1. chalcopyrite lithium aluminum telluride: DD-RSH-CAM with spin-orbit coupling calculated excess of the smallest direct bandgap over the fundamental bandgap at the DD-RSH-CAM level 0.00 eV
2. rhombohedral Li4ZnP2 (R3m): DD-RSH-CAM with spin-orbit coupling calculated excess of the smallest direct bandgap over the fundamental bandgap at the DD-RSH-CAM level 0.14 eV
3. hexagonal RbAgC2 (P-6m2): DD-RSH-CAM with spin-orbit coupling calculated excess of the smallest direct bandgap over the fundamental bandgap at the DD-RSH-CAM level 0.00 eV
4. Na2TeI6 (P-31m): DD-RSH-CAM with spin-orbit coupling calculated excess of the smallest direct bandgap over the fundamental bandgap at the DD-RSH-CAM level 0.00 eV
5. monoclinic Li7Si2O6(AsO4) (Cm): DD-RSH-CAM with spin-orbit coupling calculated excess of the smallest direct bandgap over the fundamental bandgap at the DD-RSH-CAM level 0.06 eV
6. tetragonal LiAgI2 (P-4m2): DD-RSH-CAM with spin-orbit coupling calculated excess of the smallest direct bandgap over the fundamental bandgap at the DD-RSH-CAM level 0.00 eV
7. trigonal RbSeO2F (P3_1): DD-RSH-CAM with spin-orbit coupling calculated excess of the smallest direct bandgap over the fundamental bandgap at the DD-RSH-CAM level 0.00 eV
8. orthorhombic tin(II) sulfide (Pnma): DD-RSH-CAM with spin-orbit coupling calculated excess of the smallest direct bandgap over the fundamental bandgap at the DD-RSH-CAM level 0.30 eV
9. tetragonal RaSr2SeBr4 (I4/mcm): DD-RSH-CAM with spin-orbit coupling calculated excess of the smallest direct bandgap over the fundamental bandgap at the DD-RSH-CAM level 0.09 eV